Simulation summary

CoIrSi (P6₃/mmc) by DFT (PBEsol) -> volume of the conventional unit cell (6 atoms) 71.15 Å³
PtCl₃I (C2/m) by rVV10 -> cell volume V 510.1 Å³, number of formula units Z 4, volume per atom 25.51 Å³